At the DFT (LDA) level, BaSrCa4P4 [C2/m] shows a unit cell volume of 558.8 Å³ and a number of atoms in the cell of 20.
According to DFT (r2SCAN), Cd4OS3 [P-43m] has a volume of the unit cell (8 atoms) of 182.1 Å³.
At the DFT (r2SCAN) level, Cu2Se [P42_12] shows a unit cell volume of 114.1 Å³ and a number of atoms in the cell of 6.
According to r²SCAN+rVV10, Nb5Mo [C2/m] has a cell volume of 209.0 Å³ and a number of atoms in the cell of 12.
According to SevenNet-0+D3(BJ) (machine-learned potential), YScN2 [P4/mmm] has a cell volume V of 52.01 Å³ and a number of formula units Z of 1.
At the r²SCAN+rVV10 level, BiMgO2Cl [P4mm] shows a unit cell volume of 88.85 Å³ and a number of atoms in the cell of 5.
According to MS1, MnCo2Ni [P4/mmm] (remark: doubtful) has a unit cell volume of 46.48 Å³ and a number of atoms in the cell of 4.
At the DFT (r2SCAN) level, Li3PrSb2 [P-3m1] shows a unit-cell volume (Z = 1) of 136.6 Å³.
At the DFT (r2SCAN) level, CsWF7 [Pa-3] shows a unit cell volume (72 atoms) of 1202 Å³.
According to EAM (force field), Co2PdNi [Cmmm] has a cell volume (Z = 2) of 97.75 Å³.
At the DFT-PBE level, In [Fm-3m] shows a unit cell volume (4 atoms) of 108.7 Å³ and a volume per atom of 27.16 Å³.
According to DFT (r2SCAN), Ti6AlGe [P-6m2] has a unit cell volume (Z = 1) of 129.8 Å³ and a volume per atom of 16.23 Å³.
According to DFT (r2SCAN), L10 MnNi has a unit-cell volume (Z = 1) of 24.89 Å³.
According to DFT (LDA), LaYCo [Immm] has a unit cell volume of 289.5 Å³ and a number of formula units Z of 4.
At the DFT-PBEsol level, NaAgMnTe2 [Cm] shows a cell volume V (10 atoms) of 261.6 Å³.
At the DFT (LDA) level, Fe2CoNi [P4/mmm] shows a volume of the unit cell of 40.49 Å³, a number of atoms in the cell of 4 and a volume per atom of 10.12 Å³.